Calculated properties

We ran PET-OMat-S (machine-learned potential) on Ca4Ir4Ga2SiGe in I4mm and found that its mean atomic volume is 20.9 Å3/atom. We ran r2SCAN meta-GGA on a-Co-Mo-B (13 at.% Mo and 12 at.% B, balance Co) (remark: a learned potential made the glass) and found that its dens. is 8.857 g/cc, its mean coordination is 12.37, its mean bond distance is 2.493 Å and its formation energy relative to the pure elements is 0.127 eV/atom. We ran r2SCAN with spin–orbit coupling on ordered CaSe₀.₅S₀.₅ in #123 and found that its depth of the split-off band below the valence-band maximum is 0.26 eV, its magnitude of the valence-band spin splitting is 0.00 meV, its coefficient α of the SOC-induced valence-band spin splitting is 0.00 eV Å, its conduction-band spin splitting is 0.00 meV and its coefficient α of the linear-in-k spin splitting in the conduction band is 0.00 eV Å. When melt-quenched amorphous silicon strontium barium oxide (Si₀.₅₈Sr₀.₃₅Ba₀.₀₇O₁.₅₈) is calculated with r2SCAN+rVV10 (remark: a learned potential made the glass), the minimum thermal conductivity at room temperature (Cahill-Pohl model) is 0.79 W/m-K, the Cahill–Pohl κ_min in the high-temperature limit is 0.86 W/m-K, the v_L is 4.57 km/s and the transverse elastic wave velocity is 2.49 km/s.